Calculated properties

LaScAs (lanthanum scandium arsenide) in P4/nmm was studied in r²SCAN+rVV10, where its ΔH_f equals -1.19 eV atom⁻¹.